First-principles data

We ran r2SCAN on La5PdZn4 (space group P4/mmm) and found that its EFG V_zz (Pd) is -2.06 ×10²¹ V/m², its Pd quadrupolar asymmetry parameter η_Q is 0.00, its modulus of the palladium nuclear quadrupole coupling e²Qq/h is 32.9 MHz and its highest Pd NQR frequency is 9.88 MHz.
We ran r2SCAN on amorphous Zr69Y31 oxide (remark: a learned potential made the glass) and found that its low-frequency dielectric constant is 22.653.
We ran r2SCAN on Sn2InMgBa (space group I-4m2) and found that its closest In–Sn contact distance is 2.98 Å, its closest Mg–Sn contact distance is 2.98 Å and its closest Ba–Sn contact distance is 3.72 Å.
We ran r2SCAN on SnRuY (space group P4/nmm) and found that its C11 is 169 GPa, its C12 is 68.9 GPa, its C13 is 45.2 GPa, its C33 is 150 GPa, its C44 is 21.4 GPa and its C66 is 85.1 GPa.
When Se5S (space group C2) (temperature: 300) is calculated with r2SCAN+rVV10, the κ_ph ∥ c (300 K, BTE, r2SCAN) is 2.94 W/(m·K).
When Sc2CS (space group R-3m) is calculated with r2SCAN, the EFG V_zz (S) is 1.54 ×10²¹ V/m², the S quadrupolar asymmetry parameter η_Q is 0.00, the modulus of the sulfur nuclear quadrupole coupling e²Qq/h is 2.59 MHz and the highest S NQR frequency is 1.29 MHz.
When Pd4Rb3F12 (space group R-3m) is calculated with r2SCAN, the cell volume per atom is 16.0 Å3/atom.
When ZnIrLa (space group P-6m2) (uniaxial strain ε = +2.4% along [1-100]) is calculated with rev-vdW-DF2 (remark: without LO-TO splitting), the ω_max(Γ) is 206 cm-1.